Computed values

Zn2Ni12CuAg [Cmmm], -0.75% biaxial strain in the (001) plane
functional: PBEsol+DMFT
electronic specific heat coefficient Cel/T: 176.5 mJ/(mol K²)

Y₃Fe₂Au [P4/mmm, No. 123], using the Y₃Ru₂Au cell parameters
functional: PBEsol+DMFT
electronic specific heat coefficient Cel/T: 59.706 mJ/(mol K²)

BaNd2ZnS5 [I4/mcm]
functional: r²SCAN
constant-volume heat capacity at 50 K: 73.8 J/(mol K)
constant-volume heat capacity at 100 K: 144.0 J/(mol K)
constant-volume heat capacity at 200 K: 194.4 J/(mol K)
constant-volume heat capacity at 298 K: 209.7 J/(mol K)
constant-volume heat capacity at 600 K: 220.5 J/(mol K)
constant-volume heat capacity at 1000 K: 223.2 J/(mol K)

PdSn₃:Al (12 Al_Sn per 24 Sn sites)
functional: r²SCAN
remark: it fails the test of stability
relative formation volume: 1.00 %
energy of formation ΔEf: -0.3481 eV/atom
energy relative to competing phases: 0.1581 eV/atom

Nb₃Mo₃Si₂ [R32, No. 155]
functional: r²SCAN
ΔE_hull: 39 meV atom⁻¹
cohesive energy per atom: 6.13 eV per atom
D(EF): 0.35 per eV per atom
unenhanced Sommerfeld coefficient γ: 6.48 mJ/(mol K²)
crystal density: 8.34 g/cm³

TaCuGa₂ [P4/mmm, No. 123]
functional: GGA-PBEsol
lowest Γ-point phonon frequency excluding acoustic modes (imaginary reported as negative): 111.6 1/cm
orientation-averaged linear thermal expansion coefficient αL(300 K): 11.06 ppm/K
Grüneisen γ(300 K): 1.934
Cp(300 K): 97.40 J/(mol K)
S at 298.15 K: 138.48 J/(mol K)

Hf6VZn5 [Cmmm]
functional: PBEsol+DMFT
electronic specific heat coefficient Cel/T: 34.72 mJ/(mol K²)

Y₄RuIn [F4̄3m, No. 216]
functional: r²SCAN
ΔE_hull: 6 meV atom⁻¹
cohesive energy per atom: 4.63 eV per atom
D(EF): 0.74 per eV per atom
unenhanced Sommerfeld coefficient γ: 10.50 mJ/(mol K²)
crystal density: 5.97 g/cm³

amorphous Hf₂₀.₈Zr₁₇.₇O₃₀.₈N₃₀.₈
functional: r2SCAN+rVV10
remark: a learned potential made the glass
vibrational entropy S_vib at 300 K: 2.39 k_B per atom
zero point energy EZP: 68.0 meV atom⁻¹

Ac2NiO4 [I4/mmm]
functional: r2SCAN+U
constant-volume heat capacity at 50 K: 39.2 J/(mol K)
constant-volume heat capacity at 100 K: 82.6 J/(mol K)
constant-volume heat capacity at 200 K: 129.5 J/(mol K)
constant-volume heat capacity at 298 K: 149.8 J/(mol K)
constant-volume heat capacity at 600 K: 167.3 J/(mol K)
constant-volume heat capacity at 1000 K: 172.2 J/(mol K)

LiHgPO4 [P-421m]
functional: r2SCAN+rVV10
phonon entropy at 50 K: 16.8 J/(mol K)
phonon entropy at 100 K: 45.5 J/(mol K)
phonon entropy at 200 K: 96.6 J/(mol K)
phonon entropy at 298 K: 139.3 J/(mol K)
phonon entropy at 600 K: 235.9 J/(mol K)
phonon entropy at 1000 K: 317.8 J/(mol K)

Pb₂IrO₆ [Pnnm, No. 58]
functional: r²SCAN
ΔE_hull: 31 meV atom⁻¹
cohesive energy per atom: 4.28 eV per atom
D(EF): 0.11 per eV per atom
unenhanced Sommerfeld coefficient γ: 2.25 mJ/(mol K²)
crystal density: 9.11 g/cm³
heat of formation with spin-orbit effects included: -0.913 eV per atom